Li2SrSiO4 (P3121)
functional: HSE06
conventional cell volume (24 atoms): 271.0 Å³

Cd3 Hg1 Te4 (Amm2, orthorhombic)
functional: MACE-MPA-0+D3(BJ) (machine-learned potential)
conventional cell volume: 593.1 Å³
number of formula units Z: 2
volume per atom: 37.07 Å³

ordered Mo0.5W0.5Pt2 (P6/mmm, hexagonal)
functional: PET-OMat-S (machine-learned potential)
conventional cell volume (6 atoms): 93.57 Å³
volume per atom: 15.60 Å³

Zr2V2Ge3 (C2/m)
functional: PET-OMAD-S (machine-learned potential)
conventional cell volume (14 atoms): 231.8 Å³

Cu3 Zr4 (I4/mmm, tetragonal)
functional: r2SCAN
conventional cell volume (Z = 2): 254.7 Å³

Cs2 F6 Rb1 Sb1 (Fm-3m, cubic)
functional: PBEsol
conventional cell volume (Z = 4): 900.6 Å³

Ge1 Hf1 Li2 O5 (P4/nmm, tetragonal)
functional: r²SCAN+rVV10
conventional cell volume: 203.0 Å³
number of formula units Z: 2

Sc4Mn4Si3Ge (Pm)
functional: PBEsol
conventional cell volume: 180.5 Å³
number of formula units Z: 1
volume per atom: 15.04 Å³

Bi1 Cu2 La1 O2 Se2 (P4mm, tetragonal)
functional: r2SCAN
conventional cell volume (8 atoms): 141.9 Å³

galena (PbS) (Fm-3m)
functional: LDA
conventional cell volume (Z = 4): 196.0 Å³

Hf1 Mg1 Zn4 (P6/mmm, hexagonal)
functional: PBEsol
conventional cell volume (Z = 1): 97.59 Å³
volume per atom: 16.27 Å³

Cu1 Si2 Zr1 (P4/nmm, tetragonal)
functional: PBEsol
conventional cell volume: 120.9 Å³
number of formula units Z: 2

Al2 K2 O7 Sb2 (P-3m1, trigonal)
functional: r²SCAN0
conventional cell volume (13 atoms): 219.3 Å³
volume per atom: 16.87 Å³

Mg1 O3 Te1 (P-31m, trigonal)
functional: PBE
conventional cell volume (Z = 2): 210.4 Å³
volume per atom: 21.04 Å³

O6 Pb1 Ru2 Sr1 (I-42m, tetragonal)
functional: SevenNet-l3i5 (machine-learned potential)
conventional cell volume (20 atoms): 252.8 Å³
volume per atom: 12.64 Å³

B6 Ca1 Hg2 O12 (C2, monoclinic)
functional: HSE06
conventional cell volume: 1042 Å³
number of formula units Z: 4
volume per atom: 12.40 Å³

O8 Ta2 V1 Zn2 (C2/c, monoclinic)
functional: HSE06
conventional cell volume: 593.8 Å³
number of formula units Z: 4
volume per atom: 11.42 Å³

Be1 Pb2 Sn1 Te4 (C2/m, monoclinic)
functional: PBEsol
conventional cell volume: 460.5 Å³
number of atoms in the cell: 16

fluorite-type PtAl2 (Fm-3m, cubic)
functional: PBEsol
conventional cell volume: 205.0 Å³
number of formula units Z: 4

Cu2CdSnS2Te2 (C2)
functional: MACE-MPA-0 (machine-learned potential)
conventional cell volume: 417.8 Å³
number of formula units Z: 2

Br2 La1 Se2 (P-1, triclinic)
functional: r²SCAN+rVV10
conventional cell volume: 323.2 Å³
number of formula units Z: 2
volume per atom: 32.32 Å³

F6 H2 Na1 O6 P3 (P1, triclinic)
functional: r²SCAN+rVV10
conventional cell volume: 472.3 Å³
number of atoms in the cell: 36

Ba1 Cu2 Ga5 (C2/m, monoclinic)
functional: PET-OMat-S (machine-learned potential)
conventional cell volume (Z = 2): 310.2 Å³
volume per atom: 19.39 Å³

F7 K1 Tl2 (Cmmm, orthorhombic)
functional: r2SCAN
conventional cell volume (20 atoms): 330.2 Å³